Calculated properties

r2SCAN+D4 gives half-Heusler BiRhZr an electron effective mass for density of states calculations of 3.66 mₑ, a smallest vertical gap to the next band up among states near the conduction band edge of 0.37 eV, a smallest principal value of the conduction-band effective mass tensor of 1.31 mₑ, a largest principal value of the conduction-band effective mass tensor of 1.31 mₑ, a vertical energy gap from the conduction band edge to the next band up of 0.37 eV and a hole density-of-states effective mass of 1.59 mₑ.

r2SCAN+U gives triclinic NiPb<sub>2</sub>O<sub>4</sub> (P-1) a theoretical density of 8.40 g/cm³ and a ΔE vs. competing phases of 67 meV per atom.

r2SCAN0 gives elpasolite LuNaCs<sub>2</sub>F<sub>6</sub> a formation energy per atom of -3.66 eV/atom.

r2SCAN gives LiTaMoO6 (Pbcn) a formation energy per atom of -2.52 eV/atom.

PBEsol predicts that fluorite-type PtAl2 (Fm-3m) (+2.4% biaxial strain in the (110) plane, other dimensions held) has a dimensionless electron–phonon coupling λ<sub>el</sub>-ph of 0.422 and an electron MFP at 300 K of 12.61 nm.

r2SCAN+rVV10 gives Nb2SiTe2 (I4/mmm) a theoretical density of 7.40 g/cm³, a ΔE vs. competing phases of 390 meV per atom, an atomisation energy per atom of 4.95 eV/atom and a N(E<sub>F</sub>) of 0.63 per eV per atom.

PBE gives Ba1 Ni1 O5 Tm2 (#71) a theoretical density of 8.43 g/cm³ and a ΔE vs. competing phases of 98 meV per atom.

r2SCAN+D4 gives monoclinic AuICl<sub>2</sub> (C2/m) a formation energy per atom of -0.35 eV/atom.

r2SCAN predicts that tetragonal PdHf<sub>2</sub>Sb<sub>3</sub> (P-4m2) has an electrical resistivity at 300 K of 42.8 μΩ-cm.

PBEsol gives rhombohedral Al<sub>3</sub>GaN<sub>4</sub> (R-3m) a frequency of the lowest Γ-point optical mode (negative values denote imaginary frequencies) of 149.8 1/cm, a direction-averaged lattice contribution to the thermal conductivity at 300 K of 19.02 W m-1 K-1, a 300 K lattice thermal conductivity (LTC) transverse to the c axis of 22.83 W m-1 K-1, a phonon thermal conductivity along the c-axis at 300 K of 11.41 W m-1 K-1 and a directionally averaged lattice thermal conductivity at 300 K without isotope scattering of 19.13 W m-1 K-1.

r2SCAN predicts that cubic BeRuMn<sub>2</sub> (F-43m) has a volume of 12.2 Å^3/atom.

PBEsol predicts that KSrAu2Sb2 (P-6m2) has an electrical resistivity at 300 K of 32.2 μΩ-cm.